{"compound": "hexagonal TaWSe2Te2", "space_group": "P-6m2, hexagonal", "method": "rVV10", "unit cell volume [Å³]": 147.6, "number of atoms in the cell": 6}
{"compound": "romarchite (SnO)", "method": "BLYP", "remark": "it relaxed far from the starting structure", "unit cell volume [Å³]": 187.3, "number of atoms in the cell": 4}
{"compound": "orthorhombic Ti5Te", "space_group": "Cmmm, orthorhombic", "method": "DFT-PBEsol", "unit cell volume [Å³]": 205.1, "number of formula units Z": 2, "volume per atom [Å³]": 17.09}
{"compound": "cubic Ta3Fe", "space_group": "Fm-3m, cubic", "method": "DFT-PBEsol", "unit cell volume (Z = 4) [Å³]": 249.6}
{"compound": "cubic V6FeSn", "space_group": "Pm-3, cubic", "method": "DFT-r2SCAN", "unit cell volume (Z = 1) [Å³]": 111.2}
{"compound": "Y2Hf5O13", "space_group": "C2", "method": "DFT-PBE", "unit cell volume [Å³]": 490.8, "number of atoms in the cell": 40}
{"compound": "hexagonal SiSn", "space_group": "P63mc, hexagonal", "method": "DFT (LDA)", "unit cell volume [Å³]": 103.4, "number of atoms in the cell": 4}
{"compound": "γ-Nb4N3", "space_group": "I4/mmm", "method": "DFT-PBEsol", "unit cell volume [Å³]": 163.2, "number of formula units Z": 2}
{"compound": "cubic ZnNi3S4", "space_group": "P-43m, cubic", "method": "WC", "unit cell volume (8 atoms) [Å³]": 126.0}
{"compound": "monoclinic Cd5MgS6", "space_group": "C2/m, monoclinic", "method": "SevenNet-0 (machine-learned potential)", "unit cell volume [Å³]": 489.8, "number of formula units Z": 2}
{"compound": "trigonal NaCr(SeO3)2", "space_group": "P3, trigonal", "method": "r2SCAN+U", "unit cell volume (Z = 1) [Å³]": 147.2}
{"compound": "cubic Cd3Sn", "space_group": "Pm-3m, cubic", "method": "DFT-r2SCAN", "unit cell volume [Å³]": 93.72, "number of atoms in the cell": 4}
{"compound": "rhombohedral Cr2Ir2C", "space_group": "R-3m, rhombohedral", "method": "DFT-r2SCAN", "unit cell volume (hexagonal axes) [Å³]": 171.0, "number of formula units Z": 3}
{"compound": "Sc3OsC4", "space_group": "Immm", "method": "r2SCAN+rVV10", "unit cell volume (16 atoms) [Å³]": 183.2}
{"compound": "hexagonal Co2PI", "space_group": "P-6m2, hexagonal", "method": "vdW-DF-cx", "unit cell volume (Z = 1) [Å³]": 63.31}
{"compound": "Na2BaMnF6", "space_group": "R3", "method": "r2SCAN+U", "unit cell volume (hexagonal axes, Z = 3) [Å³]": 449.7}
{"compound": "β-Si3N4", "space_group": "P63/m", "method": "DFT-PBEsol", "unit cell volume (14 atoms) [Å³]": 146.7}
{"compound": "rhombohedral GaAl2B2As5", "space_group": "R3m, rhombohedral", "method": "DFT-PBEsol", "unit cell volume (hexagonal axes, 30 atoms) [Å³]": 569.0}
{"compound": "VO(AsO4)", "space_group": "P4/n", "method": "DFT-r2SCAN", "unit cell volume [Å³]": 172.2, "number of formula units Z": 2}
{"compound": "orthorhombic MgHg2ZnTe4", "space_group": "Pmm2, orthorhombic", "method": "DFT-r2SCAN", "unit cell volume [Å³]": 265.7, "number of atoms in the cell": 8, "volume per atom [Å³]": 33.21}
{"compound": "monoclinic ZrTi3O8", "space_group": "Cm, monoclinic", "method": "DFT-PBEsol", "unit cell volume [Å³]": 289.3, "number of formula units Z": 2}
{"compound": "Os2As2TeSe", "space_group": "P-1", "method": "DFT-HSE06", "unit cell volume [Å³]": 224.7, "number of formula units Z": 2}
{"compound": "monoclinic Cs4SnPb3I12", "space_group": "Pm, monoclinic", "method": "PET-OMat-S (machine-learned potential)", "unit cell volume (20 atoms) [Å³]": 963.9}
{"compound": "cubic HfIrSn", "space_group": "F-43m, cubic", "method": "DFT (LDA)", "unit cell volume [Å³]": 243.7, "number of atoms in the cell": 12, "volume per atom [Å³]": 20.31}